r2SCAN meta-GGA gives MgGa2TiO6 [R3, rhombohedral] a volume of the unit cell (hexagonal axes) of 297.6 Å³ and a number of atoms in the cell of 30.